[r2SCAN] Si2BAs [I-42d]: volume of the conventional unit cell = 259.4 Å³, number of atoms in the cell = 16, volume per atom = 16.21 Å³
[r2SCAN] LiHfPd [P4/nmm]: unit-cell volume (6 atoms) = 101.9 Å³, volume per atom = 16.99 Å³
[HSE06] RbZnGaBr6 [P312]: cell volume (9 atoms) = 305.5 Å³
[vdW-DF3-opt2] Ba2Cu3O5 [Cmmm]: unit cell volume = 300.3 Å³, number of formula units Z = 2, volume per atom = 15.02 Å³
[LDA] ordered Sr0.5Ca1.5SnO4 [Pm]: cell volume (14 atoms) = 182.9 Å³
[r2SCAN] LaYCuGe [Amm2]: cell volume = 197.2 Å³, number of formula units Z = 2
[MACE-MPA-0 (machine-learned potential)] VSiC2 [P3m1]: cell volume V = 44.24 Å³, number of atoms in the cell = 4
[HSE06] La2Cu [Pnnm] (remark: doubtful: it relaxed to a cell whose proportions differ from the given one's by over 8%): cell volume = 200.5 Å³, number of atoms in the cell = 6
[vdW-DF3-opt1] L10 VPt: conventional cell volume (Z = 1) = 27.76 Å³
[r2SCAN+rVV10] Li2Mn5As4 [I-42m]: unit-cell volume = 422.6 Å³, number of formula units Z = 2
[vdW-DF3-opt1] Ba6ZrSe8 [Fm-3m]: unit cell volume (Z = 4) = 2146 Å³, volume per atom = 35.76 Å³
[PBEsol] ZnHgSeTe [P3m1]: unit cell volume = 340.0 Å³, number of formula units Z = 3
[HSE06] MgHgZnCdS4 [Cm]: unit-cell volume = 374.3 Å³, number of formula units Z = 2
[r2SCAN] AgPuS2 [P21/m]: unit cell volume = 198.2 Å³, number of atoms in the cell = 8
[optB86b-vdW] Au3Zn [P-6m2]: cell volume V = 67.15 Å³, number of atoms in the cell = 4
[PBE] RbIF6 [R-3m]: unit-cell volume (hexagonal axes, Z = 3) = 502.3 Å³, volume per atom = 20.93 Å³
[PBEsol] FeMn3Pd3 [P1]: conventional cell volume = 92.06 Å³, number of formula units Z = 1
[PBEsol] Pt2In3Al [I-42d]: unit cell volume = 500.4 Å³, number of formula units Z = 4, volume per atom = 20.85 Å³
[SevenNet-l3i5 (machine-learned potential)] inverse perovskite La3InO: cell volume V (Z = 1) = 133.8 Å³
[r2SCAN] La3YAl2O9 [P3m1]: cell volume (Z = 1) = 203.6 Å³
[HISS+SOC] ZrIrGe [P-6m2]: unit cell volume (Z = 1) = 49.22 Å³, volume per atom = 16.41 Å³
[LDA] Al2SeS [P-6m2]: cell volume = 178.7 Å³, number of formula units Z = 2, volume per atom = 22.33 Å³
[r2SCAN+rVV10] Ag2ZnGeSeS3 [Cm]: conventional cell volume = 349.4 Å³, number of atoms in the cell = 16
[r2SCAN+U+rVV10] Ba2FeO3Br [P4/nmm]: volume of the unit cell (Z = 2) = 260.1 Å³, volume per atom = 18.58 Å³